r²SCAN+rVV10 run on Sr4SbNTe in Cmcm, no. 63, at a temperature of 600 K finished: frequency below which heat is carried (50%) = 38 cm-1, frequency below which heat is carried (90%) = 255 cm-1
HSE06 hybrid DFT run on KNpSnBr6 in P-31c, no. 163 finished: calculated least direct gap = 3.73 eV
r2SCAN meta-GGA run on Sc5ZnSn3 in P63/mcm, no. 193 finished: reflectance (450 nm) = 42 %, reflectance (550 nm) = 49 %, reflectance (633 nm) = 51 %, reflectance (650 nm) = 51 %
r2SCAN meta-GGA run on ZrCu4Si2 in P42/mnm, no. 136 finished: mean energy of a set of vacancies = 1.41 eV
r2SCAN meta-GGA run on Nb3AlC2 in P63/mmc, no. 194, dilute limit of Cd doping finished: heat of solution of Cd on Al's site = 0.52 eV, heat of solution of Cd on Al's site at saturation = 0.52 eV, change of volume by one atom of Cd on Al's site = 4.8 Å³
PET-OMat-S (machine-learned potential) run on Sc4Pd2CuIn in R-3m, no. 166, neutral In on the Pd site, 32-atom simulation cell, with respect to the elemental phases finished: formation energy = 0.87 eV
r2SCAN meta-GGA run on ZrB3 in Pmma, no. 51 finished: density = 5.38 g/cm³, energy above competing phases = 60 meV/atom, cohesive energy = 6.80 eV/atom, states at Fermi level = 0.10 per eV per atom
r²SCAN+rVV10 run on orthorhombic bismuth oxysulfide (021) covered by orthorhombic germanium selenide (100) finished: work of separation = 0.49 J/m², shortest distance across = 1.92 Å
HSE06 hybrid DFT run on BaSrSiO4 in P-3m1, no. 164 finished: calculated band gap = 6.00 eV
MACE-MPA-0 (machine-learned potential) run on TaMoNi12Ga2 in I4/mmm finished: volume = 11.7 Å³/atom
r2SCAN meta-GGA run on Ba4EuPd3O12 in C2/m, 151Eu Mössbauer spectrum finished: isomer shift against EuF3 (Eu) = 5.7 mm/s
r2SCAN meta-GGA run on La2WN4 in Fddd, no. 70, at a temperature of 300 K finished: median free path (heat carriers) = 39 nm, median speed (heat carriers) = 2.5 km/s, median lifetime (heat carriers) = 14 ps
r2SCAN meta-GGA run on Hf2Ru3Ga2 in C2/m, no. 12 finished: formation energy = -0.60 eV/atom
r²SCAN's bands with HSE06's correction to the gap (with spin-orbit coupling) run on ZnAlON in Pmc21, temperature: 300, carriers: holes, doping: 19 finished: calculated band gap with spin-orbit coupling = 2.50 eV
HSE06 hybrid DFT run on amorphous WO3, holes trapped by the film itself, mean over sites (remark: this method failed its lab check; a learned potential made the glass) finished: transition level above valence band (+2/+1) = 1.96 eV, transition level below conduction band (+2/+1) = 1.80 eV, transition level above valence band (+1/0) = 0.99 eV, transition level below conduction band (+1/0) = 2.78 eV, transition level above valence band (+2/0) = 1.47 eV, transition level below conduction band (+2/0) = 2.29 eV
r2SCAN meta-GGA run on ScPd2Si3 in C2/m, no. 12 finished: colour CIELAB (L*) = 75, colour CIELAB (a*) = 1, colour CIELAB (b*) = 3, colour CIELAB (C*) = 3
r2SCAN meta-GGA run on YIrC2 in Amm2 finished: wavelength (dip in reflectance) = 470 nm, reflectance (dip in reflectance) = 31 %
HSE06 hybrid DFT run on Ca3Ga2N4 in C2/c, no. 15, Ga on the N site, site (0.12, 0.33, 0.02), multiplicity 8, Wyckoff letter f (remark: further charges may be stable) finished: transition level above valence band (-1/-2) = 2.64 eV, transition level below conduction band (-1/-2) = 0.54 eV
DFT (PBEsol) run on TaNbNi4 in P-3m1 finished: density of states within about 0.4 eV of the Fermi level = 1.277 states/eV per atom
PET-OMat-S (machine-learned potential) run on ZrRuGa in P-62m, no. 189 finished: bulk modulus = 162 GPa
r2SCAN meta-GGA run on CoZnIn in Pmmm, no. 47 finished: elastic constant (C44) = 35.8 GPa, elastic constant (C55) = 63.2 GPa, elastic constant (C66) = 45.6 GPa
r2SCAN meta-GGA run on AsTe2 in C2/m, +3% shear strain between [001] and [010] finished: lowest optical phonon at the zone centre (negative if imaginary) = 37.85 cm⁻¹
r²SCAN+rVV10 run on Sr2Au2BiP in P-6m2, no. 187 finished: field gradient's asymmetry (Bi) = 0.00, field gradient Vzz (P) = -9.95 ×10²¹ V/m², field gradient's asymmetry (P) = 0.00
r2SCAN meta-GGA run on Ag2MgF8 in P21/c, no. 14, at a temperature of 300 K finished: median speed (heat carriers along the worst direction) = 1.2 km/s, median lifetime (heat carriers along the worst direction) = 5.5 ps